Calculated properties

formula	symmetry	case	functional	result
WS2	P31m	(0001) surface	r²SCAN+rVV10	E_surf 0.19 J/m²
Mo2NpK3O10	P-1	-	r²SCAN+U	n(Mo 4d) per atom summed over filled states 3.4; VBM-referenced center of mass of the occupied Mo 4d partial DOS -4.85 eV; n(O 2p) per atom summed over filled states 4.7; VBM-referenced center of mass of the occupied O 2p partial DOS -3.13 eV